| crystal | symmetry | method | result |
|---|---|---|---|
| NASICON-type O$_{24}$P$_6$PbTi$_4$ | - | r2SCAN meta-GGA | basal-plane hole effective mass 14 m0; c-axis hole effective mass 8.8 m0 |
| As$_2$CsNaPt | No. 63 | r2SCAN+rVV10 | c-axis hole effective mass 0.14 m0; m$_h$* (∥ b) 2.7 m0; hole effective mass along the a axis 5.5 m0 |
| AgHg2AsO4 | Pbam | r2SCAN meta-GGA | c-axis hole effective mass 0.48 m0; m$_h$* (∥ b) 1.1 m0; hole effective mass along the a axis 1.8 m0 |
| HPSr | No. 160 | r2SCAN meta-GGA | basal-plane hole effective mass 0.50 m0; c-axis hole effective mass 0.56 m0 |
| ordered Sn$_{0.75}$Ge$_{0.25}$Se | No. 6 | r2SCAN+rVV10 | m$_h$* (∥ b) 0.23 m0; m$_h$ at 10° to the (100) plane normal 0.30 m0; hole mass 10° off the c-axis 1.8 m0 |
| Li3BaMnN3 | R-3 | r2SCAN meta-GGA | basal-plane hole effective mass 4.6 m0 |
| steedeite (BH$_2$Mn$_2$NaO$_{11}$Si$_3$) | - | r2SCAN+U | hole effective mass along the a axis 1.4 m0; effective hole mass at 14 degrees from the direction perpendicular to the a–c plane 18 m0 |
| CaO$_5$TiV | No. 15 | r2SCAN+U | m$_h$* (∥ b) 1.9 m0; m$_h$ at 14° to the (100) plane normal 2.1 m0; hole mass 14° off the c-axis 5.9 m0 |